Calculated properties

(100) Be4SiAs surface in Cmmm by DFT (r2SCAN) (remark: perhaps lowered by a distortion) => surface energy 0.1 J/m²
(310) B37N35 surface in Cm by DFT (r2SCAN) => surface energy 3.3 J/m²
(110) SrLaAlTiO6 surface in F-43m by DFT (r2SCAN) => surface energy 1.5 J/m²
(112) ordered Mg0.5Cd0.5Te surface in P-4m2 by DFT (r2SCAN) => surface energy 0.3 J/m²
(100) Cs3Te22 surface in I4/m by DFT (r2SCAN) => surface energy 0.1 J/m²
(100) ordered CdSe0.5Te0.5 surface in P4/nmm, film thickness 4.2 Å by DFT (LDA) (remark: doubtful: it includes the strain energy of another functional's geometry) => surface energy 0.5 J/m²
HgGeSe in P21/m, (010) surface, 5.9 Å film by DFT-PBEsol => surface energy 0.4 J/m²
Sr2PdSb2 in C2/m, (001) surface, ending in Sr over Sb by r²SCAN+rVV10 => surface energy 0.6 J/m²
(11-20) PtFeO2 surface in R-3m, film thickness 8.3 Å by DFT (r2SCAN) => surface energy 1.2 J/m²
(103) BaLa2O2 surface in I4/mmm by DFT (r2SCAN) => surface energy 0.5 J/m²
CoNi2 in Immm, (110) surface by DFT (r2SCAN) => surface energy 2.3 J/m²
(20-1) Ca13Pb2Ti15Tc2O48 surface in P1 by DFT (r2SCAN) (remark: may be polar) => surface energy 1.1 J/m²
(111) KBrO4 surface in Pnma by DFT (r2SCAN) => surface energy 0.4 J/m²
(010) KThCuPo3 surface in Cmcm by r²SCAN+rVV10 (remark: may be polar) => surface energy 0.6 J/m²
(310) SrLa3Te4 surface in Pm-3m by DFT (r2SCAN) => surface energy 0.6 J/m²
(001) Y4CoAg surface in C2/c, film thickness 11.6 Å by MACE-MPA-0 (machine-learned potential) => surface energy 1.0 J/m²